Computed values

RPBE gives Sc3AlN4 in Pm-3m a cell volume of 88.81 Å³ and a number of atoms in the cell of 8.

PET-OMat-S (machine-learned potential) gives MgZn3STe3 in Amm2 a cell volume (16 atoms) of 453.5 Å³.